Computed values

Pt2InSn2 (#194) by r2SCAN → unit-cell volume (Z = 2) 214.9 Å³, volume per atom 21.49 Å³